Formula, Symmetry, Case, Method, Result, expt.
wurtzite gallium mononitride, #186, uniaxial [11̄00] strain of +2%, GGA-PBE, static dielectric constant 11.2, unstrained GaN (P63mc): static permittivity 9 (300 K)
K₂Ca(SO₄)₂·H₂O, #11, -, HSE, computed direct band gap 7.45 eV, -
CaCu2Si2, I4/mmm, -, PET-OMAD-S (machine-learned potential), bulk elastic modulus 96 GPa, bulk modulus 93 GPa
LiTlZn₂S₄ (lithium thallium zinc sulfide), #82, -, r²SCAN+rVV10, average volume per atom 21.1 Å³ per atom, -